When monoclinic BeLi6O4 [No. 15] is calculated with r2SCAN, quasi-harmonic to first order, at constant pressure, with the electrons' part, if any, the r2SCAN isobaric heat capacity at 300 K is 191 J/(mol K).

We ran r2SCAN+rVV10 on amorphous B37Si32Ca31 oxide (remark: a learned potential made the glass) and found that its vibrational entropy (300 K) is 1.86 k_B per atom and its zero-point energy is 102 meV/atom.

We ran r²SCAN on MgPd14Ga [P4/mmm] and found that its distance to the convex hull is 16 meV/atom, its cohesive energy (E_coh) is 4.12 eV per atom, its DOS(E_F) is 1.13 per eV per atom, its bare linear specific-heat coefficient γ_b is 42.7 mJ/(mol K²) and its mass density is 11.05 g/cm^3.

We ran r²SCAN on hexagonal GaZr4AsN2 [No. 187] and found that its distance to the convex hull is 112 meV/atom, its cohesive energy (E_coh) is 6.13 eV per atom, its DOS(E_F) is 0.36 per eV per atom, its bare linear specific-heat coefficient γ_b is 6.72 mJ/(mol K²) and its mass density is 6.97 g/cm^3.

When tetragonal ZnRh3Hf4 [No. 139] is calculated with r²SCAN, the distance to the convex hull is 69 meV/atom, the cohesive energy (E_coh) is 6.11 eV per atom, the DOS(E_F) is 0.57 per eV per atom, the bare linear specific-heat coefficient γ_b is 10.72 mJ/(mol K²), the mass density is 12.83 g/cm^3 and the E_form (SOC) is -0.709 eV per atom.

When NaAlI4 [Pnma] is calculated with r2SCAN+rVV10, the S_vib at 50 K is 81.0 J/(mol K), the S_vib at 100 K is 152.4 J/(mol K), the S_vib at 200 K is 241.2 J/(mol K), the S_vib at 298 K is 297.0 J/(mol K), the S_vib at 600 K is 399.0 J/(mol K) and the S_vib at 1000 K is 475.2 J/(mol K).

When tetragonal CoRu4V5 [No. 123] (-0.75% biaxial strain in the (001) plane) is calculated with PBEsol+DMFT, the electronic heat capacity coefficient is 74.18 mJ/(mol K²).

We ran r²SCAN on monoclinic AuNiSr3 [No. 12] and found that its distance to the convex hull is 69 meV/atom, its cohesive energy (E_coh) is 3.00 eV per atom, its DOS(E_F) is 0.78 per eV per atom, its bare linear specific-heat coefficient γ_b is 9.15 mJ/(mol K²), its mass density is 4.95 g/cm^3 and its E_form (SOC) is -0.308 eV per atom.

We ran r²SCAN on orthorhombic Cd4Ca [No. 71] and found that its distance to the convex hull is 20 meV/atom, its cohesive energy (E_coh) is 1.52 eV per atom, its DOS(E_F) is 0.36 per eV per atom, its bare linear specific-heat coefficient γ_b is 4.25 mJ/(mol K²) and its mass density is 6.74 g/cm^3.

We ran r²SCAN on KPt2S3 [R-3m] and found that its S_vib at 50 K is 27.6 J/(mol K), its S_vib at 100 K is 69.0 J/(mol K), its S_vib at 200 K is 139.8 J/(mol K), its S_vib at 298 K is 190.8 J/(mol K), its S_vib at 600 K is 289.8 J/(mol K) and its S_vib at 1000 K is 364.8 J/(mol K).

When trigonal VWS3Te [No. 156] is calculated with PBEsol+DMFT, the electronic heat capacity coefficient is 28.680 mJ/(mol K²).

We ran PBEsol+DMFT on tetragonal VWGe [No. 129] and found that its electronic heat capacity coefficient is 5.148 mJ/(mol K²).

We ran r²SCAN on MnFeZnGa [I-4m2] and found that its distance to the convex hull is 18 meV/atom, its cohesive energy (E_coh) is 3.19 eV per atom, its DOS(E_F) is 0.36 per eV per atom, its bare linear specific-heat coefficient γ_b is 3.40 mJ/(mol K²) and its mass density is 7.82 g/cm^3.

We ran r2SCAN, harmonic, at constant volume on orthorhombic MgSi3C2N2 [No. 31] and found that its molar heat capacity at constant volume at 298 K (harmonic, r²SCAN) is 114.4 J/(mol K).

When Ag2Zn3Ga [P-1] is calculated with r²SCAN, the distance to the convex hull is 43 meV/atom, the cohesive energy (E_coh) is 2.16 eV per atom, the DOS(E_F) is 0.21 per eV per atom, the bare linear specific-heat coefficient γ_b is 2.94 mJ/(mol K²) and the mass density is 8.60 g/cm^3.

When Pd2Be [I4/mmm] is calculated with r²SCAN, the distance to the convex hull is 0.0 meV/atom, the cohesive energy (E_coh) is 4.50 eV per atom, the DOS(E_F) is 0.30 per eV per atom, the bare linear specific-heat coefficient γ_b is 2.13 mJ/(mol K²) and the mass density is 9.92 g/cm^3.